HSE predicts that YBi$_2$S$_4$Cl (space group C2/m) (constrained to the Bi$_2$InS$_4$Cl lattice) has a calculated minimum direct band gap of 2.952 eV. GW (G0W0@r²SCAN) predicts that Ag$_6$Si$_2$O$_7$ (space group C2/m) has a calculated minimum direct band gap of 1.407 eV. HSE predicts that HfZrN2O (space group I4mm) has a calculated minimum direct band gap of 3.207 eV. DD-r²SCANH predicts that KTlZn2As2 (space group P-3m1) has a calculated minimum direct band gap of 1.156 eV. vdW-DF-C09 predicts that rutile GeO2 (space group P42/mnm) has a calculated minimum direct band gap of 1.471 eV. In the lab, it shows an optical gap of 5.35 eV (rutile, direct-allowed transition). MGGAC predicts that AuCN (space group P6mm) has a calculated minimum direct band gap of 2.256 eV. r²SCAN gives VInO$_4$ (space group Pnc2) (constrained to the InNbO$_4$ lattice) a calculated minimum direct band gap of 2.398 eV. HSE06@PBE gives Sn$_3$MgO$_4$ (space group P4mm) a calculated minimum direct band gap of 2.432 eV. HISS+SOC gives In$_3$AgP$_2$Te$_2$ (space group P$\bar{4}$m2) a calculated minimum direct band gap of 0.961 eV and a hole effective mass (harmonic mean over directions) of 0.190 m_e. HSE predicts that CaKBr$_3$ (space group Cmcm) has a calculated minimum direct band gap of 5.623 eV. HSE predicts that La2SH4 (space group R-3m) has a calculated minimum direct band gap of 2.922 eV and a hole effective mass (harmonic mean over directions) of 0.301 m_e. HSE predicts that InScO$_3$ (space group P2/m) has a calculated minimum direct band gap of 3.095 eV.